Computed values

r²SCAN+SOC gives electrons in Ca4BiSbO (space group I4mm) (remark: The undoped crystal's own electrons and holes change the coefficient by 10 μV/K or more up to 10¹⁸ per cm³ at 900 K, and the second set's often at heavier doping and lower temperature too. Those values hang on the gap, and on giving electrons and holes the same relaxation time. r2SCAN usually makes a gap too narrow. HSE06 gives these bands a gap of 1.09 eV) a highest power factor over relaxation time (with a coefficient of at least 100 microvolt per K, 300 K) of 2.7 ×10¹⁰ W/(m K² s), a highest power factor over relaxation time (with a coefficient of at least 100 microvolt per K, 600 K) of 7.8 ×10¹⁰ W/(m K² s) and a highest power factor over relaxation time (with a coefficient of at least 100 microvolt per K, 900 K) of 21 ×10¹⁰ W/(m K² s).